MnCrAsO6 in P42nm
functional: r2SCAN+U
300 K effective density of valence-band states NV: 3.7e+20 per cm³
valence-band separation Ev1 − Ev2 within the VBM spin channel: 0.00 eV
splitting between the highest spin-up and highest spin-down valence states: 0.62 eV